Computed values

Sr2CuGa in R3m | MACE-MPA-0 (machine-learned potential) | unit-cell volume (hexagonal axes): 405.3 Å³ | number of atoms in the cell: 12 | volume per atom: 33.78 Å³
Zr2Cu2GaAl in P-6m2 | r2SCAN | cell volume: 99.85 Å³ | number of formula units Z: 1 | volume per atom: 16.64 Å³
B4N3P in Imm2, No. 44 | GFN1-xTB (tight binding) | cell volume V (Z = 2): 164.7 Å³ | volume per atom: 10.29 Å³
CaZrPI in R3m | MS0 | volume of the unit cell (hexagonal axes): 310.5 Å³ | number of atoms in the cell: 12
Ba(BrO3)Br in Cmc21 | r2SCAN | unit cell volume: 603.4 Å³ | number of atoms in the cell: 24
B2 NiAl | OFR2 | unit-cell volume (Z = 1): 23.36 Å³ | volume per atom: 11.68 Å³
La2Pd6In in P-3m1, No. 164 | r2SCAN | cell volume (Z = 1): 180.7 Å³
Co2GaAl in P4/mmm | optB88-vdW | unit cell volume: 47.19 Å³ | number of atoms in the cell: 4